1. monoclinic Ge3Sn (Cm): DFT (PBEsol) unit cell volume 615.8 Å³, number of formula units Z 6, volume per atom 25.66 Å³